Task: estimate the r2SCAN result for the (20-1) surface of Al4TiO8 (space group C2/m) (ending in O over Al, from the bulk band edges).
Answer: conduction band minimum below the vacuum level 6.31 eV

Q: What does MS1 give for a free-standing 2D crystal of trigonal Hf₂Se₆Ti (space group P3̄1m) (N = 4 layers)?
A: The conduction band minimum below the vacuum level is 5.19 eV.

Task: estimate the PBEsol result for the (110) surface plane of orthorhombic CuO₄Y₂ (space group Cmce) (9.8 Å thick film).
Answer: conduction band minimum below the vacuum level 4.46 eV

Q: What does HSE06 give for the (001) surface plane of monoclinic ordered PbS₀.₇₅Se₀.₂₅ (space group P2₁/m) (11.9 Å thick film)?
A: The conduction band minimum below the vacuum level is 2.97 eV.

Task: estimate the HSE06 result for the (111̄) surface plane of clinopyroxene CaGe₂O₆Zn (Ge termination above O, from the bulk band edges).
Answer: conduction band minimum below the vacuum level 3.51 eV

Q: What does HSE06 give for the (010) surface plane of orthorhombic K₂S₃ (space group Cmc2₁) (S termination above 2 S, from the bulk band edges)?
A: The conduction band minimum below the vacuum level is 2.94 eV.

Q: What does r²SCAN+rVV10 give for the (0001) surface of InTe (space group R3m) (ending in Te over In, from the bulk band edges)?
A: The conduction band minimum below the vacuum level is 4.08 eV.

Q: What does HSE06 give for the (112) surface of Zn2SeS (space group P-4m2) (ending in Zn2SeS over Zn2SeS, from the bulk band edges)?
A: The conduction band minimum below the vacuum level is 3.70 eV.

Q: What does HSE06 give for the (100) surface of Ge5Si11 (space group Cm) (ending in GeSi3 over GeSi3, GeSi3, GeSi3 and GeSi3, from the bulk band edges)?
A: The conduction band minimum below the vacuum level is 4.06 eV.

Task: estimate the HSE06 result for a free-standing 2D crystal of monoclinic MoO₄Zn (space group C2/c) (number of layers: 1).
Answer: conduction band minimum below the vacuum level 4.28 eV

Q: What does HSE06 give for the (100) surface plane of monoclinic Bi₆MgO₁₆S₂ (space group C2) (O termination above O, from the bulk band edges)?
A: The conduction band minimum below the vacuum level is 2.22 eV.

Task: estimate the r²SCAN+rVV10 result for the (001) surface of Ba5Sb3F (space group I4/mcm) (ending in half a plane of SbF over 2 Ba, from the bulk band edges).
Answer: conduction band minimum below the vacuum level 2.80 eV